First-principles data

monoclinic Sr₁₁Cd₆Sb₁₂ (space group C2/m); r2SCAN+rVV10; elastic stiffness constant C11: 73.0 GPa; elastic stiffness constant C12: 26.1 GPa; elastic stiffness constant C13: 17.9 GPa; elastic stiffness constant C22: 87.4 GPa; elastic stiffness constant C23: 18.5 GPa; elastic stiffness constant C33: 69.9 GPa
monoclinic C₁₂H₂₁NO (space group P2₁); r2SCAN+rVV10; elastic stiffness constant C46: 1.2 GPa